Simulation summary

Ca3SiO (Imma, No. 74)
functional: r2SCAN
unit cell volume (Z = 4): 414.8 Å³

MoZn7 (Fm-3m, No. 225)
functional: r2SCAN
unit cell volume (Z = 4): 457.0 Å³